Calculated properties

When KScGe2Br8 (P-1) is calculated with r2SCAN+rVV10, the exfoliation energy without relaxing the layer is 18.5 meV/Å², the layer spacing in the crystal is 7.34 Å and the shortest contact between layers is 3.30 Å. We ran r2SCAN+rVV10 on TaV2Te6 (C2/m) and found that its exfoliation energy without relaxing the layer is 26.7 meV/Å², its layer spacing in the crystal is 6.57 Å and its shortest contact between layers is 3.69 Å.